Compound; Symmetry; Functional; Result
trigonal V4N; P3121, No. 152; r²SCAN; cell volume (30 atoms) 354.6 Å³
CsCl-type ZrCo; -; vdW-DF-cx; "unit-cell volume (2 atoms) 31.00 Å³; volume per atom 15.50 Å³"
tetragonal YScCu2; P4/mmm, No. 123; LDA; unit cell volume (Z = 1) 70.51 Å³
orthorhombic ZnCd2F2Br4; Pmmm, No. 47; GGA-PBEsol; volume of the conventional unit cell (18 atoms) 506.1 Å³
NiSi3P4; I-42m; r2SCAN+rVV10; "cell volume V 275.2 Å³; number of atoms in the cell 16; volume per atom 17.20 Å³"
RbK2NaMg6Sn2O12; C2/m; r2SCAN+rVV10; "volume of the unit cell 1119 Å³; number of atoms in the cell 96"
tetragonal WMoPt4; P4/mmm, No. 123; LDA; "unit cell volume 88.40 Å³; number of atoms in the cell 6"
tetragonal Fr2CuCl5; P4/mmm, No. 123; r²SCAN; "unit-cell volume (8 atoms) 275.9 Å³; volume per atom 34.48 Å³"
orthorhombic CaCuZn; Imma, No. 74; N12; unit-cell volume (12 atoms) 221.7 Å³
rhombohedral SiB; R3m, No. 160; HSE; unit cell volume (hexagonal axes, Z = 6) 122.1 Å³
WIrO4; Cmmm; PET-MAD-S 1.6 (machine-learned potential); "unit cell volume 132.2 Å³; number of atoms in the cell 12"
Na2LiSb; P4/nmm; r2SCAN+rVV10; "unit cell volume (8 atoms) 181.1 Å³; volume per atom 22.64 Å³"